Calculated properties

Task: estimate the r²SCAN+rVV10 result for In2GaSbSe3 (P3m1).
Answer: magnetic moment 0.00 μB per formula unit

Task: estimate the r²SCAN+rVV10 result for SrSbIF5 (P2_1/c).
Answer: magnetic moment 0.00 μB per formula unit

Q: What does PBEsol give for MnPd2PtNi4 (P4/mmm) (remark: another spin order may be lower)?
A: The magnetic moment is 6.72 μB per formula unit.

Q: What does PBE give for Y2ScB4N (R-3m)?
A: The magnetic moment is 0.00 μB per formula unit.

Q: What does r2SCAN give for Y2Ta2O7Cl2 (C2/m)?
A: The magnetic moment is 0.00 μB per formula unit.

Q: What does HSEsol give for SrMnPdAs2 (I-4m2) (remark: other calculations of this phase find no net moment)?
A: The magnetic moment is 4.24 μB per formula unit.

Q: What does HSE06 give for Mg3Co2Sc2O8 (Fmmm)?
A: The magnetic moment is 0.00 μB per formula unit.

Q: What does r²SCAN+U give for Cu4Ti3O8 (R-3m)?
A: The magnetic moment is 0.00 μB per formula unit.

Task: estimate the SCAN result for C15 LaRu2 (Fd-3m).
Answer: magnetic moment 0.32 μB per formula unit

Task: estimate the PBE result for Mn3Ta2O8 (I4_1/a) (remark: in its own antiferromagnetic order).
Answer: magnetic moment 0.00 μB per formula unit

Q: What does r²SCAN+rVV10 give for Dy6MgSc2HfS14 (Pm) (remark: 4f moments left out)?
A: The magnetic moment is 0.00 μB per formula unit.

Task: estimate the r²SCAN+rVV10 result for RbLa2Te3 (P6_3/mmc).
Answer: magnetic moment 0.00 μB per formula unit

Q: What does LMBJ give for NiCN2 (R-3m)?
A: The magnetic moment is 0.00 μB per formula unit.

Task: estimate the r²SCAN+rVV10 result for RbPt3In5Ga (R-3m).
Answer: magnetic moment 0.00 μB per formula unit

Q: What does r²SCANh give for AgAlSnS4 (I-4)?
A: The magnetic moment is 0.00 μB per formula unit.

Q: What does HSE06 give for Fe2TiO5 (Cmcm)?
A: The magnetic moment is 0.00 μB per formula unit.